Task: estimate the r²SCAN result for YMg7Ni5 (space group Imm2).
Answer: energy above the convex hull 78 meV/atom, cohesive energy 3.13 eV/atom, total density of states (TDOS) at E$_{F}$ 0.49 per eV per atom, unenhanced Sommerfeld coefficient γ 15.1 mJ/(mol K²) and density 4.29 g/cm³